Simulation summary

BeMgGe2P4 in I-4 was studied in PET-OMAD-S (machine-learned potential), where its volume of the unit cell equals 312.5 Å³, its number of formula units Z equals 2 and its volume per atom equals 19.53 Å³.

CdUBa2O6 in Fm-3m was studied in DFT-PBEsol, where its volume of the unit cell (40 atoms) equals 635.7 Å³.

InTi2Hf3 in Cmmm was studied in DFT-HSE06, where its volume of the unit cell (12 atoms) equals 247.1 Å³ and its volume per atom equals 20.60 Å³.

Zn2MgP2 in P-3m1 was studied in DFT-PBEsol, where its volume of the unit cell equals 84.61 Å³ and its number of formula units Z equals 1.

LuFClI in R3m was studied in SevenNet-l3i5+D3(BJ) (machine-learned potential), where its volume of the unit cell (hexagonal axes) equals 277.5 Å³, its number of atoms in the cell equals 12 and its volume per atom equals 23.13 Å³.

Within DFT-PBEsol, B2 nickel monoaluminide in Pm-3m is found to have a volume of the unit cell of 23.42 Å³, a number of atoms in the cell of 2 and a volume per atom of 11.71 Å³.

Within DFT-r2SCAN, strontium nitride fluoride in R-3m is found to have a volume of the unit cell (hexagonal axes, 12 atoms) of 226.1 Å³.

Within DFT-r2SCAN, Sc5Zr2N9 in P4/mmm is found to have a volume of the unit cell (Z = 1) of 194.2 Å³.

ScAuZnAl in F-43m was studied in DFT-r2SCAN, where its volume of the unit cell equals 269.4 Å³ and its number of formula units Z equals 4.

CuSi2 in Fm-3m was studied in DFT-PBEsol, where its volume of the unit cell equals 176.2 Å³ and its number of atoms in the cell equals 12.

Within DFT-r2SCAN, Ga3InP3As in Cm is found to have a volume of the unit cell of 354.3 Å³ and a number of formula units Z of 2.

Within DFT (LDA), C5H3I2N in Fmm2 is found to have a volume of the unit cell of 650.1 Å³ and a number of formula units Z of 4.